Calculated properties

Within SCAN+rVV10, Ca2Zn3La [P4/mmm] (remark: doubtful: it includes the strain energy of another functional's geometry) is found to have a ΔEf of -0.28 eV per atom.
La6CoZnIn2 [R-3, No. 148] was studied in r2SCAN, where its ΔEf equals -0.30 eV per atom.
YZn4Ge2 [P4_2/mnm, No. 136] was studied in r2SCAN, where its ΔEf equals -0.27 eV per atom.
Within r2SCAN, Zn4Se3Te [R3m] is found to have a ΔEf of -0.75 eV per atom.
LaIr4Zn [P-6m2, No. 187] was studied in r2SCAN, where its ΔEf equals -0.50 eV per atom.
Within PBEsol, ReB3 [R-3m, No. 166] is found to have a ΔEf of -0.12 eV per atom.
Within r²SCAN+U, Ba2SrCoV2F14 [C2/c] is found to have a ΔEf of -3.57 eV per atom.
Within r2SCAN, RbH2AsO4 [Fdd2] is found to have a ΔEf of -1.47 eV per atom.
Rb4Mg3F10 [I4/mmm, No. 139] was studied in r2SCAN, where its ΔEf equals -3.47 eV per atom.
NbPd2Pt9 [P4/mmm, No. 123] was studied in r2SCAN, where its ΔEf equals -0.29 eV per atom.
Within PET-OMAD-S (machine-learned potential), V3TaRu2 [P4/mmm] is found to have a ΔEf of -0.20 eV per atom.
YPd4In2Al [R-3m, No. 166] was studied in r2SCAN, where its ΔEf equals -0.76 eV per atom.
A random alloy of MoTe0.515S1.485 [R3m, No. 160] was studied in r²SCAN+rVV10, where its ΔEf equals -0.79 eV per atom.
Ti5NbIn2 [I4/mmm, No. 139] was studied in r2SCAN, where its ΔEf equals -0.18 eV per atom.
Bi3Ni18AsS16 [I4/mmm] was studied in r2SCAN, where its ΔEf equals -0.42 eV per atom.
Cu5Au5Zn2 [C2/m] was studied in r2SCAN, where its ΔEf equals -0.10 eV per atom.